Calculated properties

[r2SCAN+rVV10] V2OS3 (space group P-6m2, #187): average volume per atom = 15.3 Å3/atom
[r²SCAN] BaSrY4O8 (space group Pmc2_1, #26): maximum polar-mode LO frequency ωLO = 632 1/cm
[HSE06] AmVSiO5 (space group P-1, #2): computed smallest direct band-gap energy Eg,dir = 2.08 eV
[SOGGA] Sc5Ge2Te2 (space group Cmce, #64), Sn incorporated on the Ge sublattice, sublattice concentration 1/8: average DOS within approximately ±0.4 eV of the Fermi level = 0.820 states/eV per atom
[r2SCAN+U] Ba2SmMoO6 (space group P-1): electric field gradient Vzz at Ba = 4.09 ×10²¹ V/m², barium electric field gradient (EFG) asymmetry parameter = 0.70, magnitude of the Ba quadrupole coupling constant = 23.3 MHz, highest NQR transition frequency for Ba = 12.6 MHz, electric field gradient Vzz at Mo = 7.07 ×10²¹ V/m², molybdenum electric field gradient (EFG) asymmetry parameter = 0.13
[r²SCAN] Ba3Ge2B6O16 (space group P-1, #2), at a temperature of 600 K: median free path of the heat carriers = 2.2 nm, median vg of heat-carrying phonons = 2.4 km s⁻¹, median heat-carrier lifetime = 1.4 ps
[r²SCAN] CuMnS2 (space group P-4m2, #115): formation energy = -0.69 eV per atom
[SOGGA] ZrPtSi2 (space group Cmcm, #63), As incorporated on the Si sublattice (3-fold site), sublattice concentration 1/36: average DOS within approximately ±0.4 eV of the Fermi level = 0.260 states/eV per atom
[HSE06] stannite Cu2CdGeSe4, biaxial ε∥ = -3%, (100) plane: c = 10.82 Å, D_calc = 5.714 g/cc, mean nearest-neighbour distance = 2.420 Å, minimum distance from Cd to its nearest neighbors = 2.660 Å, maximum distance from Cd to its first-shell neighbors = 2.660 Å, relative change in the (100) interplanar spacing = 3.528 % [measured: unstrained Cu2CdGeSe4 (stannite, I-42m): density = 5.707 g/cm³ (300 K, X-ray); unstrained Cu2CdGeSe4 (α, stannite type, I-42m): a = 5.748, c = 11.053 Å]
[r²SCAN] ScRuPtGa (space group F-43m, #216): imaginary part of the interband dielectric function at 0.5 eV = 44, imaginary part of the interband dielectric function at 0.75 eV = 44, imaginary part of the interband dielectric function at 1 eV = 40, imaginary part of the interband dielectric function at 1.25 eV = 32, imaginary part of the interband dielectric function at 1.5 eV = 27, imaginary part of the interband dielectric function at 2 eV = 16
[r2SCAN with HSE06 band edges] Ag2Al2SeS3 (space group C2, #5), F incorporated on the S sublattice, 4c site at fractional coordinates (0.25, 0.27, 0.7), growth optimized for forming this defect: defect formation enthalpy with the Fermi energy at midgap = 1.54 eV
[r²SCAN] CaAl2Si6O16·5H2O (space group P2_1, #4): distance to the convex hull = 6 meV atom⁻¹, crystal binding energy relative to isolated atoms = 5.36 eV per atom, D_calc = 2.22 g/cc [measured: density = 2.21 g/cm³ (goosecreekite)]